WSnS4 (C2/m) / SCAN+rVV10 (remark: doubtful: it includes the strain energy of another functional's geometry) / E_form -0.35 eV atom⁻¹